When conduction electrons in AgInTeS (Cc) is calculated with HSE06 with spin–orbit coupling, the S at carrier concentration 1e+18 cm⁻³ and T = 600 K is -322 μV/K, the S at carrier concentration 1e+19 cm⁻³ and T = 600 K is -146 μV/K and the S at carrier concentration 1e+20 cm⁻³ and T = 600 K is -46 μV/K.
When hole transport in CuGa5S8 (P-42m) is calculated with HSE06 with spin–orbit coupling, the S at carrier concentration 1e+18 cm⁻³ and T = 600 K is 745 μV/K, the S at carrier concentration 1e+19 cm⁻³ and T = 600 K is 546 μV/K, the S at carrier concentration 1e+20 cm⁻³ and T = 600 K is 348 μV/K and the S at carrier concentration 1e+21 cm⁻³ and T = 600 K is 154 μV/K.
We ran r²SCAN with spin–orbit coupling on electrons in BiCuSnS4 (Imma) (remark: The undoped crystal's own electrons and holes change the coefficient by 10 μV/K or more up to 10¹⁹ per cm³ at 300 K, up to 10²⁰ at 600 K and up to 10²⁰ at 900 K, and the second set's often at heavier doping and lower temperature too. Those values hang on the overlap, and on giving electrons and holes the same relaxation time. r2SCAN can close a real gap. HSE06 gives these bands a gap of 0.29 eV) and found that its S at carrier concentration 1e+18 cm⁻³ and T = 600 K is -37 μV/K, its S at carrier concentration 1e+19 cm⁻³ and T = 600 K is -44 μV/K, its S at carrier concentration 1e+20 cm⁻³ and T = 600 K is -92 μV/K and its S at carrier concentration 1e+21 cm⁻³ and T = 600 K is -42 μV/K.
When hole transport in ordered Sn0.5Ge0.5Te (R3m) is calculated with r²SCAN with spin–orbit coupling (remark: The undoped crystal's own electrons and holes change the coefficient by 10 μV/K or more up to 10¹⁹ per cm³ at 300 K, up to 10²⁰ at 600 K and up to 10²⁰ at 900 K, and the second set's often at heavier doping and lower temperature too. Those values, of which some even have their sign reversed, hang on the overlap, and on giving electrons and holes the same relaxation time. r2SCAN can close a real gap. HSE06 gives these bands a gap of 0.05 eV), the S at carrier concentration 1e+18 cm⁻³ and T = 600 K is -83 μV/K, the S at carrier concentration 1e+19 cm⁻³ and T = 600 K is -69 μV/K, the S at carrier concentration 1e+20 cm⁻³ and T = 600 K is 56 μV/K and the S at carrier concentration 1e+21 cm⁻³ and T = 600 K is 35 μV/K.
When conduction electrons in Ba3Mo2O9 (R-3c) is calculated with HSE06 with spin–orbit coupling, the S at carrier concentration 1e+18 cm⁻³ and T = 600 K is -767 μV/K, the S at carrier concentration 1e+19 cm⁻³ and T = 600 K is -568 μV/K, the S at carrier concentration 1e+20 cm⁻³ and T = 600 K is -369 μV/K and the S at carrier concentration 1e+21 cm⁻³ and T = 600 K is -169 μV/K.
We ran HSE06 with spin–orbit coupling on hole transport in Na4OI2 (I4/mmm) and found that its S at carrier concentration 1e+18 cm⁻³ and T = 600 K is 802 μV/K, its S at carrier concentration 1e+19 cm⁻³ and T = 600 K is 604 μV/K, its S at carrier concentration 1e+20 cm⁻³ and T = 600 K is 407 μV/K and its S at carrier concentration 1e+21 cm⁻³ and T = 600 K is 221 μV/K.
When conduction electrons in Mg3MoN4 (Pmn21) is calculated with HSE06 with spin–orbit coupling, the S at carrier concentration 1e+18 cm⁻³ and T = 600 K is -805 μV/K, the S at carrier concentration 1e+19 cm⁻³ and T = 600 K is -606 μV/K, the S at carrier concentration 1e+20 cm⁻³ and T = 600 K is -408 μV/K and the S at carrier concentration 1e+21 cm⁻³ and T = 600 K is -210 μV/K.
We ran r²SCAN with spin–orbit coupling on hole transport in lithium niobate-type zinc metagermanate and found that its S at carrier concentration 1e+18 cm⁻³ and T = 600 K is 800 μV/K, its S at carrier concentration 1e+19 cm⁻³ and T = 600 K is 601 μV/K, its S at carrier concentration 1e+20 cm⁻³ and T = 600 K is 403 μV/K and its S at carrier concentration 1e+21 cm⁻³ and T = 600 K is 208 μV/K.